Calculated properties

[r2SCAN] tetragonal CuMnTi₂ in P4/mmm: total magnetic moment = 0.13 μB/formula unit
[BLYP] monoclinic Pt₃NiCaS₅O₃ in Cm (remark: not the ground state): net magnetic moment per formula unit = 1.98 μB
[PBEsol] monoclinic VBiTe₄ in C2/m (remark: another spin order may be lower): magnetic moment per formula unit = 1.29 μB
[PBE] hexagonal Ga₃Ni₂CoNd₃ in P6̄2m (remark: 4f moments left out): net magnetic moment per formula unit = 0.00 μB
[r2SCAN] monoclinic Ga₂Cu₆Ti₃Ta in Cm (remark: another spin order may be lower): total magnetic moment = 4.32 μB per formula unit
[r2SCAN] orthorhombic MnCoRbS₃ in C222₁: net moment = 0.00 μB/formula unit
[r2SCAN] rhombohedral CdMgYKSe₂S₂ in R3m: total magnetic moment = 0.00 μB/formula unit
[r2SCAN] orthorhombic GaRh₆Mn₅ in Cmmm: magnetic moment = 0.00 μB/formula unit
[HSE12s] NpMn2Ge2 in I4/mmm (remark: not the ground state): net magnetic moment = 12.43 μB per formula unit
[r2SCAN+U] rhombohedral MnCoBi₂O₆ in R3: total magnetic moment = 6.0 μB per formula unit
[r2SCAN+U+rVV10] rhombohedral VTl₃Cs₃I₈ in R3̄m: total magnetic moment = 0.00 μB per formula unit
[r2SCAN+U] rhombohedral Co₃Na₂Cl₈ in R3̄m: net magnetic moment = 0.00 μB/formula unit